{"compound": "trigonal Y2Au2MgSn", "space_group": "P3m1, no. 156", "method": "PET-OMat-S (machine-learned potential)", "volume of the conventional unit cell [Å³]": 143.4, "number of atoms in the cell": 6}
{"compound": "MoPd", "space_group": "Pm-3m", "method": "DFT-PBEsol", "volume of the conventional unit cell (2 atoms) [Å³]": 30.38}
{"compound": "tetragonal Ca4In", "space_group": "I4/m, no. 87", "method": "TM", "volume of the conventional unit cell (Z = 2) [Å³]": 356.4}
{"compound": "orthorhombic Ag8Ga2Sn", "space_group": "Imm2, no. 44", "method": "DFT-r2SCAN", "volume of the conventional unit cell [Å³]": 397.3, "number of atoms in the cell": 22, "volume per atom [Å³]": 18.06}
{"compound": "YSc3InN5", "space_group": "Cm", "method": "PET-OMAD-S+D3(BJ) (machine-learned potential)", "volume of the conventional unit cell [Å³]": 235.4, "number of atoms in the cell": 20}
{"compound": "monoclinic Ba2CeUAs4", "space_group": "P2/m, no. 10", "method": "r2SCAN+rVV10", "volume of the conventional unit cell [Å³]": 244.2, "number of atoms in the cell": 8, "volume per atom [Å³]": 30.52}
{"compound": "rhombohedral CaSnN2", "space_group": "R-3m, no. 166", "method": "DFT-PBEsol", "volume of the conventional unit cell (hexagonal axes) [Å³]": 155.9, "number of atoms in the cell": 12, "volume per atom [Å³]": 12.99}
{"compound": "tetragonal BaIn6Si2", "space_group": "P4/mmm, no. 123", "method": "DFT-HSE06", "volume of the conventional unit cell (9 atoms) [Å³]": 235.2}